DFT results

| Formula | Symmetry | Case | Theory | Remark | Result |
|---|---|---|---|---|---|
| 2H-MoS2 | P63/mmc | P on S's site next to Ti on Mo's site | r²SCAN | P_S–Ti_Mo(-3) may not be converged | association energy ((P(S)–Ti(Mo))³⁻ from P(S)⁻ + Ti(Mo)²⁻, positive = bound) -1.24 eV |
| cubic yttrium sesquioxide | Ia-3, No. 206 | nitrogen–fluorine defect pair (N(O)–F(O)) | r²SCAN | - | association energy ((F(O)–N(O))³⁺ from F(O)⁺ + N(O)²⁺, positive = bound) -0.48 eV; association energy ((F(O)–N(O))⁺ from F(O)⁺ + N(O)⁰, positive = bound) 0.08 eV; association energy ((F(O)–N(O))⁰ from F(O)⁺ + N(O)⁻, positive = bound) 0.39 eV; association energy ((F(O)–N(O))²⁻ from F(O)⁻ + N(O)⁻, positive = bound) -0.14 eV |
| rutile tin(IV) oxide | P42/mnm, No. 136 | vacancy–nitrogen defect pair (V(O)–N(O)) | r²SCAN | N_O–v_O(+6) may not be converged; the host may rearrange around N_O–v_O(+6); N_O(+4) may not be converged; the host may rearrange around N_O(+4) | association energy ((N(O)–V(O))⁶⁺ from N(O)⁴⁺ + V(O)²⁺, positive = bound) -1.99 eV |
| indium gallium zinc oxide | P2/m, No. 10 | nitrogen–aluminum defect pair (N(O)–Al(Zn)), chemically ordered alloy | HSE06 | Al_Zn–N_O(+5) has rearranged away from the named sites; Al_Zn–N_O(+5) may not be converged; the host may rearrange around Al_Zn–N_O(+5); N_O(+5) may not be converged | association energy (Fermi energy at the valence band edge, positive = bound) -2.13 eV |
| α-SnO | P4/nmm | N on O's site next to a vacancy of Sn | HSE06 | - | association energy ((N(O)–V(Sn))⁻ from N(O)⁻ + V(Sn)²⁻ + 2 h⁺, positive = bound) -0.75 eV; association energy ((N(O)–V(Sn))³⁻ from N(O)⁻ + V(Sn)²⁻, positive = bound) -1.10 eV |
| monoclinic hafnium(IV) oxide | P21/c, No. 14 | lutetium–carbon defect pair (Lu(Hf)–C(O)) | r²SCAN | the host may rearrange around C_O–Lu_Hf(+5); C_O–Lu_Hf(+5) may not be converged; the host may rearrange around C_O(+6); C_O(+6) may not be converged | association energy ((C(O)–Lu(Hf))⁵⁺ from C(O)⁶⁺ + Lu(Hf)⁻, positive = bound) 1.48 eV |
| alpha-gallium mononitride | - | gallium–boron defect pair (Ga(i)–B(Ga)) | r²SCAN | - | association energy ((B(Ga)–Ga(i))⁺ from B(Ga)⁰ + Ga(i)⁺, positive = bound) 3.51 eV |
| wurtzite aluminium nitride | - | lithium–hafnium defect pair (Li(Al)–Hf(Al)) | HSE06 | - | association energy (Fermi energy at the valence band edge, positive = bound) -0.05 eV; association energy (Fermi energy at mid-gap, positive = bound) 1.37 eV; association energy (Fermi energy at the conduction band edge, positive = bound) 0.56 eV; association energy (neutral defects, positive = bound) 4.68 eV |
| zirconium(IV) silicate | I41/amd, No. 141 | nitrogen–fluorine defect pair (N(O)–F(O)) | PBE0 | the host may rearrange around F_O–N_O(-2); the host may rearrange around F_O(-1) | association energy ((F(O)–N(O))²⁻ from F(O)⁻ + N(O)⁻, positive = bound) -0.19 eV |
| 4H-SiC | P63mc | O on C's site next to P on C's site | r²SCAN | - | association energy ((O(C)–P(C))³⁺ from O(C)²⁺ + P(C)⁺, positive = bound) -0.83 eV; association energy ((O(C)–P(C))⁺ from O(C)⁰ + P(C)⁺, positive = bound) 1.08 eV |
| germanium-I | - | phosphorus–phosphorus defect pair (P(Ge)–P(Ge)) | HSE06 | - | association energy ((P(Ge)–P(Ge))²⁺ from P(Ge)⁺ + P(Ge)⁺, positive = bound) -0.68 eV; association energy ((P(Ge)–P(Ge))⁺ from P(Ge)⁺ + P(Ge)⁺ + e⁻, positive = bound) -0.16 eV; association energy ((P(Ge)–P(Ge))⁰ from P(Ge)⁺ + P(Ge)⁺ + 2 e⁻, positive = bound) 0.24 eV |
| α-quartz silicon(IV) oxide | P3221, No. 154 | vacancy–sulfur defect pair (V(O)–S(O)) | HSE06 | - | association energy ((S(O)–V(O))⁰ from S(O)⁰ + V(O)⁰, positive = bound) 0.43 eV; association energy ((S(O)–V(O))⁻ from S(O)⁰ + V(O)⁻, positive = bound) 0.63 eV |